DFT results

formula; symmetry; theory; result
Ag3AuSn4; P2/m; GGA-PBEsol; "unit-cell volume (8 atoms) 178.7 Å³; volume per atom 22.34 Å³"
Nb2Se3; P21/m; r2SCAN+rVV10; "unit-cell volume (10 atoms) 202.6 Å³; volume per atom 20.26 Å³"
Ca2O5W; C2; GGA-PBEsol; "unit-cell volume 236.9 Å³; number of atoms in the cell 16"
AuLa12Ni6; Im-3; r²SCAN; "unit-cell volume 1030 Å³; number of atoms in the cell 38; volume per atom 27.10 Å³"
ordered In0.2Al0.8P0.4As0.6; R3m; r²SCAN; "unit-cell volume (hexagonal axes) 687.9 Å³; number of atoms in the cell 30"
Br3Cl2Cs2H; R-3m; r²SCAN; "unit-cell volume (hexagonal axes, Z = 3) 795.8 Å³; volume per atom 33.16 Å³"
CoNi2; Immm; r²SCAN; unit-cell volume (Z = 2) 63.36 Å³
In4Pt; Pm-3m; rev-vdW-DF2; unit-cell volume (5 atoms) 141.0 Å³